Calculated properties

When Sr2Ir2Al (C2/c, no. 15) is calculated with DFT-r2SCAN, the unscreened free-electron (Drude) plasma energy is 2.69 eV, the lowest of the three principal unscreened plasma energies is 2.29 eV, the lowest plasmon excitation energy is 10.99 eV, the solar absorptance at zero transmittance is 52 %, the T_lum (film thickness 10 nm) is 30 % and the bandwidth of hyperbolic dispersion is 0.00 eV. We ran DFT-r2SCAN on V2NiPd (P4/mmm, no. 123) and found that its unscreened free-electron (Drude) plasma energy is 4.41 eV, its lowest of the three principal unscreened plasma energies is 4.06 eV, its lowest plasmon excitation energy is 11.45 eV, its solar absorptance at zero transmittance is 38 %, its T_lum (film thickness 10 nm) is 15 % and its bandwidth of hyperbolic dispersion is 0.00 eV. We ran DFT-r2SCAN on Mg3Ni2Si3 (Cmcm, no. 63) and found that its unscreened free-electron (Drude) plasma energy is 4.73 eV, its lowest of the three principal unscreened plasma energies is 4.04 eV, its lowest plasmon excitation energy is 16.64 eV, its plasmonic quality factor −ε1/ε2 at 633 nm is 0.21, its solar absorptance at zero transmittance is 39 % and its T_lum (film thickness 10 nm) is 29 %. We ran DFT-r2SCAN on ZnAl6 (Cmcm, no. 63) and found that its unscreened free-electron (Drude) plasma energy is 8.28 eV, its lowest of the three principal unscreened plasma energies is 7.38 eV, its lowest plasmon excitation energy is 15.40 eV, its plasmonic quality factor −ε1/ε2 at 633 nm is 2.4, its solar absorptance at zero transmittance is 9 % and its T_lum (film thickness 10 nm) is 8 %. When La5SbS4 (Immm, no. 71) is calculated with r2SCAN+rVV10, the unscreened free-electron (Drude) plasma energy is 4.39 eV, the lowest of the three principal unscreened plasma energies is 3.54 eV, the lowest plasmon excitation energy is 11.45 eV, the solar absorptance at zero transmittance is 50 %, the T_lum (film thickness 10 nm) is 68 % and the bandwidth of hyperbolic dispersion is 0.00 eV. We ran DFT-r2SCAN on YRh2P2 (P4/nmm, no. 129) and found that its unscreened free-electron (Drude) plasma energy is 3.62 eV, its lowest of the three principal unscreened plasma energies is 2.85 eV, its lowest plasmon excitation energy is 19.47 eV, its solar absorptance at zero transmittance is 49 %, its T_lum (film thickness 10 nm) is 30 % and its bandwidth of hyperbolic dispersion is 0.00 eV. When CaCoNiAs2 (I-4m2, no. 119) is calculated with DFT-r2SCAN, the unscreened free-electron (Drude) plasma energy is 3.95 eV, the lowest of the three principal unscreened plasma energies is 3.86 eV, the lowest plasmon excitation energy is 17.06 eV, the plasmonic quality factor −ε1/ε2 at 633 nm is 0.21, the solar absorptance at zero transmittance is 47 % and the T_lum (film thickness 10 nm) is 37 %. We ran DFT-r2SCAN on Cu3Ag (C2/m) and found that its unscreened free-electron (Drude) plasma energy is 7.94 eV, its lowest of the three principal unscreened plasma energies is 7.80 eV, its plasmonic quality factor −ε1/ε2 at 633 nm is 1.5, its solar absorptance at zero transmittance is 19 %, its T_lum (film thickness 10 nm) is 41 % and its bandwidth of hyperbolic dispersion is 0.00 eV.